* C1 V2 [P-3m1]: PET-OMAD-S (machine-learned potential) standard entropy at 298.15 K 47.97 J/(mol K); vs experimental value: C1 V2 (phase not stated): standard entropy = 59.83 J/(mol K) (298 K)
* AlB2-type TiB$_2$: PBEsol direction-averaged CLTE at 300 K 4.628 ppm/°C, Grüneisen coefficient at a temperature of 300 K 1.274, C$_p$ at 300 K 43.65 J/(mol K), standard entropy at 298.15 K 26.913 J/(mol K); vs experimental value: linear thermal expansion coefficient = 7.8 10⁻⁶/K (mean coefficient), heat capacity = 43.8 J/(mol K) (hexagonal, ceramic, 300 K), standard entropy = 28.5 J/(mol K) (hexagonal, 298 K)